First-principles data

Q: What does r2SCAN+U give for Na6MnF12 (P-1)?
A: The separation between the lowest conduction band and the next one of the same spin is 0.26 eV, the hole DOS effective mass is 18 m_0 and the hole effective density of states (Nv) at room temperature is 1.8e+21 cm⁻³.